First-principles data

cubic Ge(111) on monoclinic SrAl4O7(110) was studied in r2SCAN+rVV10, where its work of separation equals 1.29 J/m², its shortest distance across equals 1.88 Å and its interface dipole equals 1.86 eV.

Within DFT-r2SCAN, Mn5Pd6Sb in P2/m is found to have an energy of formation of -0.48 eV per atom.

BaHfP2O8 in P-3m1 was studied in r2SCAN+rVV10 (remark: doubtful: it includes the strain energy of another functional's geometry), where its energy of formation equals -3.21 eV per atom.

Within DFT-r2SCAN, Mn3InC in Pm-3m is found to have a states at the Fermi level of 0.47 per eV per atom.

Ca2Ni6P3 in P-62m was studied in DFT-r2SCAN, where its width of hyperbolic range equals 0.00 eV and its mean interband ε2 from 800 to 2500 nm equals 37.

The (110) surface of Ti7NbN8 in Fm-3m (ending in Ti4N4 over Ti3NbN4 and, on the other side, ending in Ti3NbN4 over Ti4N4) was studied in DFT-r2SCAN, where its mean surface energy equals 2.89 J/m² and its mean tensile surface stress averaged over directions equals 1.2 N/m.

Within r2SCAN+rVV10, Ba3SbBO3 in P6_3/mmc is found to have an isochoric specific heat at 298 K of 0.270 J/(g K).

The (10-2) surface of Sr2CoF6 in P21/c (ending in F over F and Sr) was studied in r2SCAN+U, where its surface energy equals 0.38 J/m².

Within r2SCAN+U, RbMnPuO6 in P312 is found to have an energy of formation of -2.07 eV per atom.

PdAu4Zn in C2/m was studied in DFT-r2SCAN, where its mean interband ε2 from 800 to 2500 nm equals 21.

Within DFT-HSE06, a random mixed crystal of CuB0.375In0.625S2 in I-42d is found to have a calculated band gap with spin-orbit coupling of 1.83 eV.

AgInSn3 in C2/m was studied in DFT-r2SCAN, where its states at the Fermi level equals 0.42 per eV per atom.

A 2D form of Y2CI2 in R-3m (2 monolayers) was studied in rSCAN, where its calculated smallest direct gap equals 1.143 eV.

Within DFT-r2SCAN, Be2Sn2AsP3(11-1) surface in C2 (terminated by P over BeSn, from the bulk band edges) is found to have a surface ionization energy of 5.34 eV.

Within AM05, Sr2Ru4Ge2AsP in Amm2 is found to have a volume of 18.3 Å³ per atom.

Sc3Zr2In3 in Immm was studied in DFT-r2SCAN, where its states at the Fermi level equals 0.65 per eV per atom.

Within PET-MAD-S 1.6 (machine-learned potential), YNbSe4 in C2/c (ε_biax = +2% in the (010) plane) is found to have a volume of 25.5 Å³ per atom.

fcc Al(100) on orthorhombic Si2N2O(110), coincidence cell 4 was studied in r2SCAN+rVV10, where its shortest distance across equals 1.86 Å and its interface dipole equals -0.613 eV.

Ag4SiTe5 in I4 was studied in r2SCAN+rVV10 (remark: metallic, and in good metals electrons carry most of the heat), where its bulk over shear modulus equals 2.54, its longitudinal sound speed equals 3.35 km/s, its transverse sound speed equals 1.70 km/s, its mean sound speed equals 1.91 km/s, its Debye temperature equals 196 K and its minimum lattice thermal conductivity equals 0.45 W/(m K).

A defect pair of N on the As site and Li in an interstitial position (N_As–Li_i) in gallium arsenide (GaAs) was studied in DFT-HSE06, where its binding energy (positive if they attract) (N_As(0) + Li_i(+1) → N_As–Li_i(+1)) equals -0.22 eV.

Within r2SCAN+rVV10, SrAgVTe3 in P21/m is found to have a sizes of spin moments (with spin-orbit coupling, V) of 2.31 μB and a net spin moment (with spin-orbit coupling) of 2.14 μB per formula unit.

LaAgIn5 in P4/mmm was studied in DFT-HSE06, where its density of states within about 0.4 eV of the Fermi level equals 0.374 states/eV per atom.

C12H16FeN2O8 in C2/m was studied in r2SCAN+rVV10, where its energy of formation equals -0.55 eV per atom.

K2Ag2SnSe4 in P2/c was studied in r2SCAN+rVV10, where its energy of formation equals -0.75 eV per atom.

SrMg2PtSn in I4mm was studied in DFT-r2SCAN, where its mean Bader charge (Sr) equals 1.40 e, its mean Bader charge (Mg) equals 1.47 e, its mean Bader charge (Pt) equals -2.57 e and its mean Bader charge (Sn) equals -1.77 e.

Within DFT-r2SCAN, LaPtIn2 in Cmcm is found to have a states at the Fermi level per eV per atom of its element (La 5d) of 0.72, a states at the Fermi level per eV per atom of its element (La 4f) of 0.096, a states at the Fermi level per eV per atom of its element (Pt 5d) of 0.25, a states at the Fermi level per eV per atom of its element (In 5s) of 0.040 and a states at the Fermi level per eV per atom of its element (In 5p) of 0.45.

Within DFT-r2SCAN, non-crystalline B–Al–Si–Mg–O (25.8 at.% B, 7.5 at.% Al, 4 at.% Si, 2.4 at.% Mg and 60.3 at.% O) (remark: a learned potential made the glass) is found to have a static dielectric constant of 4.148.

Within r2SCAN+D3(BJ), MgVI4 in R-3m is found to have a calculated widest gap near the Fermi level of 2.100 eV and a calculated gap between filled and empty levels of 2.100 eV.

Within r2SCAN+U, MgCr3(SO4)3(SeO4)3 in P1 is found to have a field gradient Vzz (Mg) of 0.65 ×10²¹ V/m², a field gradient's asymmetry (Mg) of 0.96, a quadrupole coupling size (Mg) of 3.11 MHz and a highest NQR line (Mg) of 0.828 MHz.

MgLa2Al(110) surface in P4/mmm (5.3 Å thin film) was studied in DFT-PBEsol, where its surface energy equals 0.92 J/m².

Within SG4, Re on the Si site (ReSi) in Co2HfSi2 in I4/mmm (1 out of 10) is found to have a substitution energy of 3.67 eV.

hexagonal rubidium nickel fluoride was studied in r2SCAN+U, where its effective density of valence states at 300 K equals 1.5e+21 per cm³, its distance to the next valence band of its spin equals 0.00 eV and its distance to the valence top of the other spin equals 0.14 eV.